First-principles data

compound	symmetry	theory	result
Y4PdS2	Cmcm	r2SCAN meta-GGA	yttrium 4d density of states at the Fermi energy per eV per yttrium atom 0.68; palladium 4d density of states at the Fermi energy per eV per palladium atom 0.12; sulfur 3p density of states at the Fermi energy per eV per sulfur atom 0.060
CaAu4ZnGa2	R-3m	r2SCAN meta-GGA	calcium 3d density of states at the Fermi energy per eV per calcium atom 0.29; gold 5d density of states at the Fermi energy per eV per gold atom 0.077; zinc 3d density of states at the Fermi energy per eV per zinc atom 0.005; gallium 4s density of states at the Fermi energy per eV per gallium atom 0.099; gallium 4p density of states at the Fermi energy per eV per gallium atom 0.42
orthorhombic platinum monosilicide	Pnma	r2SCAN meta-GGA	platinum 5d density of states at the Fermi energy per eV per platinum atom 0.18; silicon 3p density of states at the Fermi energy per eV per silicon atom 0.16
MgTi2Pd3	P4/mmm	r2SCAN meta-GGA	titanium 3d density of states at the Fermi energy per eV per titanium atom 1.40; palladium 4d density of states at the Fermi energy per eV per palladium atom 0.28